compound; space group; case; functional; result
Nd2Cu2Tl; Cmmm; no spin; r2SCAN meta-GGA; volume per atom 23.3 Å^3/atom
CaSnO3; Cmcm; -; r2SCAN meta-GGA; "r.m.s. amplitude of vibration of oxygen parallel to the a axis at 298 K 0.071 Å; rms vibrational amplitude of O in the b direction at 298 K 0.072 Å; root-mean-square displacement of oxygen along the c axis at 298 K 0.074 Å"
monoclinic SrAl2O4; C2; mobile electrons; r2SCAN + SOC; "maximum power factor per unit relaxation time (PF/τ) at 300 K 2.7 ×10¹⁰ W/(m K² s); maximum power factor per unit relaxation time (PF/τ) at 600 K 7.7 ×10¹⁰ W/(m K² s); maximum power factor per unit relaxation time (PF/τ) at 900 K 14 ×10¹⁰ W/(m K² s)"
tetragonal Mn2NbAl; P4/mmm; -; r2SCAN meta-GGA; "L* 75; color coordinate a* 1; CIELAB b* -2; CIELAB chroma C* 3"
BeSe2; C2/m; at 2 GPa; PBEsol+D3; "DOS within ~0.2 eV of EF 0.202 states/eV per atom; Fermi velocity averaged over the Fermi surface 4.598 10⁵ m/s; enthalpy difference with respect to the Pnnm structure 97.14 meV per atom"
monoclinic BiSe2; C2/m; at 600 K; r2SCAN+rVV10; "median heat-carrier speed in the most thermally conductive direction 1.3 km s⁻¹; median heat-carrier lifetime in the most thermally conductive direction 5.0 ps"
orthorhombic MnV2O5; Cmcm; at 300 K; r2SCAN+U; "phonon thermal conductivity (κph) 10 W/(m K); isotopically pure lattice thermal conductivity 10 W/(m K); lattice thermal conductivity of a polycrystal with 100 nm grains 6.1 W/(m K); lattice component of thermal diffusivity 3.6 mm²/s; volumetric specific heat at constant volume 2.74 MJ/(m³ K); mode-heat-capacity-weighted average anharmonic linewidth as a percentage of frequency 2.3"
GaAl3N4; Cm; (11-1) surface; r2SCAN meta-GGA; surface energy σ 2.28 J/m^2
hexagonal ScCo2Ga3; P6/mmm; -; r2SCAN meta-GGA; "ε″ (interband, 3 eV) 15; ε″ (interband, 5 eV) 10"
monoclinic Ba2Ho(BO3)2Cl; P2_1/m; at 300 K; r2SCAN meta-GGA; "percentage ratio of third-order to harmonic forces under classical thermal sampling 14; 4ph percentage of the scattering rate of heat-carrying modes 13; percentage of κ_lat carried by phonon coherences 20"
orthorhombic InSn2SbSe5; Cmc2_1; -; r2SCAN+rVV10 shifted to the HSE06 gap; "computed absorption edge offset above Eg 0.19 eV; lowest photon energy with direct absorption coefficient α_dir ≥ 10 μm⁻¹ 1.79 eV; optical absorption coefficient for vertical transitions at a wavelength of 589 nm 36 per μm; η_max of an ideal 0.5 μm thick solar cell (direct transitions only) 27.3 %"
monoclinic NaZn(CO3)(OH); Pc; -; r2SCAN meta-GGA; "F_vib(50 K) 116 meV per atom; F_vib(100 K) 114 meV per atom; F_vib(200 K) 105 meV per atom; F_vib(298 K) 89 meV per atom; F_vib(600 K) 10 meV per atom; F_vib(1000 K) -143 meV per atom"